Computed values

Q: What does r2SCAN+rVV10 give for C<sub>16</sub>H<sub>10</sub>BrNO<sub>4</sub> (space group P-1, No. 2)?
A: The N 2p electron count per atom (filled states) is 1.8, the normalized first moment of the occupied N 2p projected density of states about the VBM is -8.00 eV, the Br 4p electron count per atom (filled states) is 5.0 and the normalized first moment of the occupied Br 4p projected density of states about the VBM is -2.12 eV.

Q: What does r2SCAN+rVV10 give for C<sub>12</sub>H<sub>22</sub>CdCl<sub>2</sub>N<sub>4</sub>S<sub>2</sub> (space group P-1, No. 2)?
A: The E<sub>hull</sub> is 141 meV per atom, the cohesive energy E<sub>c</sub> is 4.26 eV per atom and the ρ is 1.75 g/cc.